Calculations on AlO₃Y (I4/mcm) with AM05 yield a unit cell volume (20 atoms) of 201.3 Å³ and a volume per atom of 10.07 Å³.
With PBE, we obtain for K2MnS2 (Ibam) a unit cell volume (20 atoms) of 535.8 Å³ and a volume per atom of 26.79 Å³.
Calculations on cubic perovskite CsHgF3 (Pm-3m) with PET-OMat-S (machine-learned potential) yield a unit cell volume (5 atoms) of 102.0 Å³.
With PET-OMat-S (machine-learned potential), we obtain for LaNaSe₂ (R3̄m) a unit cell volume (hexagonal axes, 12 atoms) of 347.7 Å³ and a volume per atom of 28.97 Å³.
Calculations on C₂SeTeZr₄ (P6̄m2) with PBEsol yield a unit cell volume of 134.3 Å³ and a number of formula units Z of 1.
With r²SCAN, we obtain for Cu₂La₂Zn (Immm) a unit cell volume of 218.0 Å³ and a number of atoms in the cell of 10.
With r2SCAN+D3(BJ), we obtain for AsSb (C2/c) a unit cell volume of 425.4 Å³, a number of atoms in the cell of 16 and a volume per atom of 26.59 Å³.
With r²SCAN, we obtain for AgIrO₆Pd₂ (R3) a unit cell volume (hexagonal axes) of 353.0 Å³ and a number of formula units Z of 3.
Calculations on Be₃SeTe₅Zn₃ (P3m1) with PBEsol yield a unit cell volume (12 atoms) of 288.1 Å³ and a volume per atom of 24.01 Å³.
With r²SCAN, we obtain for Cu6NbVSe8 (P-42m) a unit cell volume (Z = 1) of 355.4 Å³ and a volume per atom of 22.21 Å³.
With PBEsol, we obtain for MnRu2As (Fm-3m) a unit cell volume (Z = 4) of 211.5 Å³.
Calculations on Cs2PbF2Br2Cl2 (Fmmm) with PET-MAD-S 1.6 (machine-learned potential) yield a unit cell volume of 1140 Å³, a number of formula units Z of 4 and a volume per atom of 31.67 Å³.
With r2SCAN+D3(BJ)-ATM, we obtain for HgS (P4₂/mnm) a unit cell volume (8 atoms) of 215.9 Å³ and a volume per atom of 26.99 Å³.
Calculations on CdMg₂Se₂Te (Cmc2₁) with r2SCAN-L yield a unit cell volume of 696.7 Å³ and a number of atoms in the cell of 24.
Calculations on antimonselite (Sb₂Se₃) with r2SCAN+rVV10 yield a unit cell volume (Z = 4) of 555.7 Å³.
Calculations on HfO₅W (Pmm2) with PBEsol yield a unit cell volume (Z = 2) of 196.4 Å³.
Calculations on Ag₂IrLa₄Ru (Pm) with r²SCAN yield a unit cell volume of 214.0 Å³ and a number of formula units Z of 1.
Calculations on Ge₃PdY₄ (Pmm2) with r²SCAN yield a unit cell volume of 183.5 Å³ and a number of formula units Z of 1.
With r²SCAN, we obtain for BaGa₂Ni₃ (P1̄) a unit cell volume of 222.7 Å³, a number of atoms in the cell of 12 and a volume per atom of 18.56 Å³.
Calculations on CoKTe₂ (R3m) with r²SCAN yield a unit cell volume (hexagonal axes) of 318.2 Å³ and a number of atoms in the cell of 12.
With r²SCAN, we obtain for L21 CuNi₂Sb a unit cell volume of 207.9 Å³ and a number of atoms in the cell of 16.
Calculations on ZnCdV2O7 (C2) with PET-OMat-S (machine-learned potential) yield a unit cell volume of 302.5 Å³ and a number of formula units Z of 2.
With MACE-MPA-0 (machine-learned potential), we obtain for FeNa₂Se₄Sn (I4̄) (remark: not the ground state) a unit cell volume of 460.3 Å³ and a number of formula units Z of 2.
With r²SCAN, we obtain for Sr2CaSnSe4 (Cm) a unit cell volume of 471.0 Å³ and a number of formula units Z of 2.
With r2SCAN+rVV10, we obtain for BCsK₂P₂ (C2/c) a unit cell volume of 746.9 Å³ and a number of formula units Z of 4.
Calculations on Cu₄ScSr₂YZn₄ (C2/m) with PBEsol yield a unit cell volume (Z = 2) of 477.9 Å³.
With r2SCAN+rVV10, we obtain for Cr3N2 (R-3m) a unit cell volume (hexagonal axes) of 130.0 Å³ and a number of atoms in the cell of 15.
With LDA, we obtain for F₄GaRb (I4̄m2) a unit cell volume of 189.4 Å³, a number of formula units Z of 2 and a volume per atom of 15.79 Å³.
Calculations on Pb6CdS7 (I4/mmm) with PBEsol yield a unit cell volume of 697.9 Å³ and a number of atoms in the cell of 28.
Calculations on Co₂Sc₆Si (P6̄2m) with r²SCAN yield a unit cell volume (Z = 1) of 176.1 Å³.
With PW91, we obtain for B2 AgMg a unit cell volume (Z = 1) of 36.96 Å³.
With PBEsol, we obtain for Al₂GeO₇Si (Cm) a unit cell volume of 231.0 Å³ and a number of formula units Z of 2.